LDA+SOC predicts that cubic InPd in Pm-3m (+0.75% uniaxial strain along [111]) has a lowest q = 0 optical phonon frequency ν_opt (minus sign if imaginary) of 143.1 cm^-1.
r2SCAN gives monoclinic AlCu2GaS2Se2 in C2 a lowest q = 0 optical phonon frequency ν_opt (minus sign if imaginary) of 67.12 cm^-1.
MACE-MPA-0 (machine-learned potential) gives orthorhombic ordered W0.5Mo0.5O3 in Cmmm a lowest q = 0 optical phonon frequency ν_opt (minus sign if imaginary) of -192.3 cm^-1.
PET-OMat-S+D3(BJ) (machine-learned potential) gives SnSi3Bi4S4 in P1 a lowest q = 0 optical phonon frequency ν_opt (minus sign if imaginary) of 33.38 cm^-1.
PBEsol predicts that B4PAsSb2 in R3m (+1% uniaxial strain along [11-20]) has a lowest q = 0 optical phonon frequency ν_opt (minus sign if imaginary) of 78.50 cm^-1.
PET-MAD-S 1.6 (machine-learned potential) gives Y5ScN6 in C2/m a lowest q = 0 optical phonon frequency ν_opt (minus sign if imaginary) of 133.4 cm^-1, an orientation-averaged phonon thermal conductivity at 300 K of 7.669 W m-1 K-1 and an isotopically pure lattice thermal conductivity κ_pure at 300 K, averaged over x, y and z of 7.670 W m-1 K-1.
rVV10 predicts that tetragonal Ba2Cl2MnO2 in I4/mmm (on the lattice of Sr2MnO2Cl2) has a lowest q = 0 optical phonon frequency ν_opt (minus sign if imaginary) of 80.20 cm^-1.
MACE-MPA-0 (machine-learned potential) gives tetragonal NbPt6Sn in P4/mmm a lowest q = 0 optical phonon frequency ν_opt (minus sign if imaginary) of 58.76 cm^-1.
r2SCAN gives cubic AlF6Y in Fm-3m (on the lattice of YGaF6) a lowest q = 0 optical phonon frequency ν_opt (minus sign if imaginary) of 81.73 cm^-1, an ε∞ (isotropic average) of 1.871, a n_avg (long-wavelength limit, mean over directions) of 1.368 and a ne − no of 0.000.
r2SCAN gives orthorhombic Al3As2InP2 in Cmm2 a lowest q = 0 optical phonon frequency ν_opt (minus sign if imaginary) of 86.14 cm^-1, an orientation-averaged phonon thermal conductivity at 300 K of 28.02 W m-1 K-1 and an isotopically pure lattice thermal conductivity κ_pure at 300 K, averaged over x, y and z of 28.08 W m-1 K-1.
HSE06 predicts that orthorhombic Ag3Mo in Pmmm has a lowest q = 0 optical phonon frequency ν_opt (minus sign if imaginary) of 57.12 cm^-1.
SevenNet-0 (machine-learned potential) predicts that triclinic Hg2S3SeZn2 in P1 (on the lattice of Zn2Cd2SeS3) has a lowest q = 0 optical phonon frequency ν_opt (minus sign if imaginary) of 22.96 cm^-1.